Computed values

Task: estimate the PBEsol+DMFT result for IrNiSn4 in R-3m, #166.
Answer: Sommerfeld coefficient 6.324 mJ/(mol K²)

Q: What does PBEsol+DMFT give for Mn4GaGe3 in R3, #146 ((10-10) in-plane biaxial strain of +1.2%)?
A: The Sommerfeld coefficient is 93.04 mJ/(mol K²).

Q: What does DFT (r2SCAN) give for K2Mg2Si2O7 in P-31m, #162?
A: The constant-volume heat capacity at 50 K is 21 J/(mol K), the constant-volume heat capacity at 100 K is 83 J/(mol K), the constant-volume heat capacity at 200 K is 178 J/(mol K), the constant-volume heat capacity at 298 K is 230 J/(mol K), the constant-volume heat capacity at 600 K is 291 J/(mol K) and the constant-volume heat capacity at 1000 K is 311 J/(mol K).

Task: estimate the DFT (r2SCAN) result for Hf3TcRu2 in P4/mmm, #123.
Answer: hull distance 2 meV per atom, cohesive energy (E_coh) 7.09 eV/atom, electronic DOS g(E_F) 0.33 per eV per atom, Sommerfeld parameter γ from the bare DOS at E_F 4.68 mJ/(mol K²), mass per unit volume 13.65 g/cc and SOC-corrected formation energy -0.775 eV/atom

Task: estimate the r2SCAN+rVV10 result for amorphous 67ZrO2–25HfO2–8SiO2 (mol%) (remark: a learned potential made the glass).
Answer: lattice vibrational entropy at room temperature 2.23 k_B per atom and zero-point energy per atom 71.2 meV per atom

Q: What does harmonic phonons (r2SCAN+U, with PBEsol+U's Born charges) give for CuNi3O4 in Cmmm?
A: The first phononic bandgap edge ratio f_upper/f_lower from r2SCAN+U (1 when there is no gap) is 1, the zero-point vibrational energy (ZPVE) calculated with r2SCAN+U is 58.3 meV per atom, the vibrational entropy at 298 K (r2SCAN+U) is 157.6 J/(mol K), the r2SCAN+U harmonic constant-volume heat capacity at 298 K is 162.4 J/(mol K) and the harmonic C_V per unit volume at 298 K from r2SCAN with a Hubbard U correction is 3.64 MJ/(m³·K).

Q: What does PBEsol+DMFT give for TaPd2Au in I4/mmm?
A: The Sommerfeld coefficient is 6.468 mJ/(mol K²).

Q: What does PBEsol+DMFT give for Mg3TaNb2N6 in C2/m, #12?
A: The Sommerfeld coefficient is 9.24 mJ/(mol K²).

Q: What does PBEsol+DMFT give for CoRu2Pd3 in R32, #155?
A: The Sommerfeld coefficient is 45.480 mJ/(mol K²).

Q: What does harmonic phonons in HSE06 (as a correction to r2SCAN's) give for Ga3VO7 in R3m, #160?
A: The HSE06 vibrational entropy S_vib at 298 K is 204 J/(mol K), the heat capacity at 298 K in the harmonic approximation (HSE06) is 199 J/(mol K), the upper-to-lower edge frequency ratio of the lowest phonon band gap (HSE06, 1 if no gap) is 1.02, the HSE06 highest zone-center phonon frequency without the non-analytical correction is 1044 1/cm, the largest imaginary phonon frequency (HSE06, given as negative, 0 if none) is 0 1/cm and the HSE06 frequency of the softest zone-centre optic mode (negative when imaginary) is 52 1/cm.

Task: estimate the PBEsol+DMFT result for V2Rh3 in Immm, #71 (under an applied pressure of 16 GPa).
Answer: Sommerfeld coefficient 14.610 mJ/(mol K²)

Q: What does DFT (r2SCAN) give for Fe2Co5Pt5 in C2/m, #12?
A: The hull distance is 80 meV per atom, the cohesive energy (E_coh) is 5.27 eV/atom, the electronic DOS g(E_F) is 0.65 per eV per atom, the Sommerfeld parameter γ from the bare DOS at E_F is 18.2 mJ/(mol K²), the mass per unit volume is 14.52 g/cc and the SOC-corrected formation energy is -0.144 eV/atom.